CaAgZnAl [F-43m, no. 216] by r2SCAN meta-GGA => ε<sub>2</sub> at 3 eV excluding the intraband (Drude) term 8.3, ε<sub>2</sub> at 5 eV excluding the intraband (Drude) term 5.3
HfTiCAs [P-3m1, no. 164] by r2SCAN meta-GGA => ε<sub>2</sub> at 0.5 eV excluding the intraband (Drude) term 23, ε<sub>2</sub> at 0.75 eV excluding the intraband (Drude) term 12, ε<sub>2</sub> at 1 eV excluding the intraband (Drude) term 13, ε<sub>2</sub> at 1.25 eV excluding the intraband (Drude) term 15, ε<sub>2</sub> at 1.5 eV excluding the intraband (Drude) term 16, ε<sub>2</sub> at 2 eV excluding the intraband (Drude) term 15
LaYInAl [P4mm] by r2SCAN meta-GGA => ε<sub>2</sub> at 3 eV excluding the intraband (Drude) term 11, ε<sub>2</sub> at 5 eV excluding the intraband (Drude) term 4.4
ScGeTe3 [P21/m] by r2SCAN+rVV10 => ε<sub>2</sub> at 3 eV excluding the intraband (Drude) term 11, ε<sub>2</sub> at 5 eV excluding the intraband (Drude) term 10
Y3Mg3RhIr2 [P-62m] by r2SCAN meta-GGA => ε<sub>2</sub> at 0.5 eV excluding the intraband (Drude) term 36, ε<sub>2</sub> at 0.75 eV excluding the intraband (Drude) term 47, ε<sub>2</sub> at 1 eV excluding the intraband (Drude) term 36, ε<sub>2</sub> at 1.25 eV excluding the intraband (Drude) term 41, ε<sub>2</sub> at 1.5 eV excluding the intraband (Drude) term 32, ε<sub>2</sub> at 2 eV excluding the intraband (Drude) term 20
Ba<sub>2</sub>Pt<sub>4</sub>InGe<sub>3</sub> [P-4m2, no. 115] by r2SCAN meta-GGA => ε<sub>2</sub> at 0.5 eV excluding the intraband (Drude) term 73, ε<sub>2</sub> at 0.75 eV excluding the intraband (Drude) term 47, ε<sub>2</sub> at 1 eV excluding the intraband (Drude) term 33, ε<sub>2</sub> at 1.25 eV excluding the intraband (Drude) term 26, ε<sub>2</sub> at 1.5 eV excluding the intraband (Drude) term 21, ε<sub>2</sub> at 2 eV excluding the intraband (Drude) term 17
Ti<sub>3</sub>Co<sub>2</sub>Au [P4/mmm, no. 123] by r2SCAN meta-GGA => ε<sub>2</sub> at 0.5 eV excluding the intraband (Drude) term 70, ε<sub>2</sub> at 0.75 eV excluding the intraband (Drude) term 51, ε<sub>2</sub> at 1 eV excluding the intraband (Drude) term 27, ε<sub>2</sub> at 1.25 eV excluding the intraband (Drude) term 23, ε<sub>2</sub> at 1.5 eV excluding the intraband (Drude) term 20, ε<sub>2</sub> at 2 eV excluding the intraband (Drude) term 15
Hf<sub>5</sub>Ru<sub>6</sub>Zn [Immm, no. 71] by r2SCAN meta-GGA => ε<sub>2</sub> at 3 eV excluding the intraband (Drude) term 19, ε<sub>2</sub> at 5 eV excluding the intraband (Drude) term 14
Ti<sub>3</sub>CS<sub>3</sub> [P2<sub>1</sub>/m, no. 11] by r2SCAN meta-GGA => ε<sub>2</sub> at 3 eV excluding the intraband (Drude) term 7.6, ε<sub>2</sub> at 5 eV excluding the intraband (Drude) term 11
Ca<sub>5</sub>InGa<sub>4</sub> [P4/mmm, no. 123] by r2SCAN meta-GGA => ε<sub>2</sub> at 3 eV excluding the intraband (Drude) term 8.9, ε<sub>2</sub> at 5 eV excluding the intraband (Drude) term 4.1
Li<sub>3</sub>Pd<sub>3</sub>Zn<sub>2</sub> [R3m, no. 160] by r2SCAN meta-GGA => ε<sub>2</sub> at 0.5 eV excluding the intraband (Drude) term 143, ε<sub>2</sub> at 0.75 eV excluding the intraband (Drude) term 57, ε<sub>2</sub> at 1 eV excluding the intraband (Drude) term 25, ε<sub>2</sub> at 1.25 eV excluding the intraband (Drude) term 14, ε<sub>2</sub> at 1.5 eV excluding the intraband (Drude) term 9.6, ε<sub>2</sub> at 2 eV excluding the intraband (Drude) term 10
Ta<sub>2</sub>Fe<sub>3</sub>Rh [P6<sub>3</sub>/mmc, no. 194] by r2SCAN meta-GGA => ε<sub>2</sub> at 3 eV excluding the intraband (Drude) term 19, ε<sub>2</sub> at 5 eV excluding the intraband (Drude) term 10